First-principles data

Crystal	Symmetry	Theory	Result
MgPd3Ga	#63	r²SCAN	energy above hull 54 meV/atom; cohesive energy 4.01 eV/atom; states at Fermi level 0.37 per eV per atom; unenhanced Sommerfeld coefficient 4.30 mJ/(mol K²); density 9.26 g/cm³
Pu3Br3Cl4	#220	r2SCAN+rVV10	energy above hull 0.0 meV/atom; cohesive energy 4.33 eV/atom; states at Fermi level 1.19 per eV per atom; unenhanced Sommerfeld coefficient 28.0 mJ/(mol K²); density 6.79 g/cm³; formation energy with spin-orbit coupling -2.171 eV/atom
CrNi3Pt4	#139	r²SCAN	energy above hull 21 meV/atom; cohesive energy 5.23 eV/atom; states at Fermi level 0.98 per eV per atom; unenhanced Sommerfeld coefficient 18.48 mJ/(mol K²); density 15.62 g/cm³; formation energy with spin-orbit coupling -0.196 eV/atom
SrLa5Te6	#12	r2SCAN+rVV10	energy above hull 19 meV/atom; cohesive energy 5.03 eV/atom; states at Fermi level 0.58 per eV per atom; unenhanced Sommerfeld coefficient 16.4 mJ/(mol K²); density 6.28 g/cm³; formation energy with spin-orbit coupling -1.850 eV/atom
Cr3MnIr12	#123	r²SCAN	energy above hull 1 meV/atom; cohesive energy 6.45 eV/atom; states at Fermi level 0.67 per eV per atom; unenhanced Sommerfeld coefficient 25.4 mJ/(mol K²); density 18.93 g/cm³; formation energy with spin-orbit coupling -0.253 eV/atom
Zr2Ti3Ni2	C2/m	r²SCAN	energy above hull 55 meV/atom; cohesive energy 5.18 eV/atom; states at Fermi level 0.88 per eV per atom; unenhanced Sommerfeld coefficient 14.42 mJ/(mol K²); density 6.19 g/cm³
Sc3MnFe8	R3m	r²SCAN	energy above hull 37 meV/atom; cohesive energy 4.47 eV/atom; states at Fermi level 1.04 per eV per atom; unenhanced Sommerfeld coefficient 29.4 mJ/(mol K²); density 6.18 g/cm³
Mg6GaSn	#38	r²SCAN	energy above hull 111 meV/atom; cohesive energy 2.09 eV/atom; states at Fermi level 0.35 per eV per atom; unenhanced Sommerfeld coefficient 6.72 mJ/(mol K²); density 3.21 g/cm³; formation energy with spin-orbit coupling -0.048 eV/atom
Ba2PdPtGa6	#166	r²SCAN	energy above hull 49 meV/atom; cohesive energy 3.71 eV/atom; states at Fermi level 0.22 per eV per atom; unenhanced Sommerfeld coefficient 5.3 mJ/(mol K²); density 7.37 g/cm³; formation energy with spin-orbit coupling -0.616 eV/atom
Ti5Sb3S	#193	r²SCAN	energy above hull 49 meV/atom; cohesive energy 4.57 eV/atom; states at Fermi level 0.65 per eV per atom; unenhanced Sommerfeld coefficient 13.77 mJ/(mol K²); density 6.59 g/cm³; formation energy with spin-orbit coupling -0.785 eV/atom
HoGa6	#125	r²SCAN	energy above hull 0.0 meV/atom; states at Fermi level 0.15 per eV per atom; unenhanced Sommerfeld coefficient 2.45 mJ/(mol K²); density 7.42 g/cm³
InPuOTe2	#129	r2SCAN+rVV10	energy above hull 22 meV/atom; cohesive energy 4.49 eV/atom; states at Fermi level 0.65 per eV per atom; unenhanced Sommerfeld coefficient 7.65 mJ/(mol K²); density 8.01 g/cm³; formation energy with spin-orbit coupling -1.647 eV/atom
SrRu2SiP	I4mm	r²SCAN	energy above hull 5 meV/atom; cohesive energy 5.39 eV/atom; states at Fermi level 0.41 per eV per atom; unenhanced Sommerfeld coefficient 4.80 mJ/(mol K²); density 6.43 g/cm³
RhIrPt14	#38	r²SCAN	energy above hull 53 meV/atom; cohesive energy 5.71 eV/atom; states at Fermi level 1.58 per eV per atom; unenhanced Sommerfeld coefficient 59.5 mJ/(mol K²); density 20.66 g/cm³; cohesive energy with spin-orbit coupling 5.18 eV/atom
Cu12Ge3Si	P4/mmm	r²SCAN	energy above hull 41 meV/atom; cohesive energy 3.92 eV/atom; states at Fermi level 0.31 per eV per atom; unenhanced Sommerfeld coefficient 11.7 mJ/(mol K²); density 8.58 g/cm³
Fe5Co3	#10	r²SCAN	energy above hull 19 meV/atom; cohesive energy 4.85 eV/atom; states at Fermi level 0.37 per eV per atom; unenhanced Sommerfeld coefficient 6.88 mJ/(mol K²); density 8.26 g/cm³